[r2SCAN meta-GGA] Zn3AgBa4 in Pmm2: ε2^inter(0.5 eV) = 59, ε2^inter(0.75 eV) = 31, ε2^inter(1 eV) = 26, ε2^inter(1.25 eV) = 26, ε2^inter(1.5 eV) = 19, ε2^inter(2 eV) = 11
[rev-vdW-DF2] PtHf4Se6Te4 in P3m1: enthalpy of formation = -0.98 eV per atom
[GFN1-xTB (tight binding)] Al4InNAs4 in R3m: frequency of the lowest Γ-point optical mode (negative values denote imaginary frequencies) = -26.83 1/cm
[r2SCANh] TiPoO4 in P21212: V/N = 12.4 Å3/atom
[HSE06 + spin-orbit coupling] Sn4Te3Se in Cmmm, p-type conduction: absolute Seebeck coefficient S(T = 600 K) at doping level N = 1e+18 cm⁻³ = 13 μV K⁻¹, absolute Seebeck coefficient S(T = 600 K) at doping level N = 1e+19 cm⁻³ = 68 μV K⁻¹, absolute Seebeck coefficient S(T = 600 K) at doping level N = 1e+20 cm⁻³ = 132 μV K⁻¹
[r2SCAN meta-GGA] Na2LiRhCl6 in R3, -0.8% uniaxial strain along [0001]: lattice parameter a = 6.446 angstrom, c-axis lattice parameter = 19.59 angstrom, theoretical density = 2.604 g/cm^3, mean NN distance = 2.456 angstrom, shortest Cl nearest-neighbour distance = 2.365 angstrom, maximum first-shell bond length around chlorine = 2.813 angstrom
[r2SCAN+rVV10] ZnRb4Sb2 in R-3m: electric field gradient Vzz at Zn = -14.2 ×10²¹ V/m², electric field gradient asymmetry η at the zinc nucleus = 0.00, absolute value of the nuclear quadrupole coupling constant of zinc = 41.8 MHz, Zn NQR frequency ν_NQR (highest line) = 12.5 MHz, electric field gradient Vzz at Sb = 10.7 ×10²¹ V/m², electric field gradient asymmetry η at the antimony nucleus = 0.00
[r2SCAN meta-GGA] Hf2CoAs2 in P63/mmc: closest Co–As contact distance = 2.30 angstrom, closest Hf–As contact distance = 2.71 angstrom